First-principles data

r2SCAN meta-GGA gives BaIn2Sn2Sr in P63/mmc a colour CIELAB (L*) of 75, a colour CIELAB (a*) of -1, a colour CIELAB (b*) of -1 and a colour CIELAB (C*) of 1. r2SCAN meta-GGA gives MgSnZr2 in I4/mmm a colour CIELAB (L*) of 75, a colour CIELAB (a*) of 0.00, a colour CIELAB (b*) of 2 and a colour CIELAB (C*) of 2. r2SCAN meta-GGA gives Ni4YZn2 in I4/mmm a colour CIELAB (L*) of 83, a colour CIELAB (a*) of -1, a colour CIELAB (b*) of 2 and a colour CIELAB (C*) of 3. r2SCAN meta-GGA gives Al4Ge2PtTh in R-3m a colour CIELAB (L*) of 78, a colour CIELAB (a*) of 0.00, a colour CIELAB (b*) of 3 and a colour CIELAB (C*) of 3. r2SCAN meta-GGA predicts that Ce2Ge3Li2 in Cmcm has a colour CIELAB (L*) of 74, a colour CIELAB (a*) of -1, a colour CIELAB (b*) of 1 and a colour CIELAB (C*) of 1. r2SCAN meta-GGA predicts that GaRu2Sc in Fm-3m has a colour CIELAB (L*) of 66, a colour CIELAB (a*) of -12, a colour CIELAB (b*) of 3 and a colour CIELAB (C*) of 12.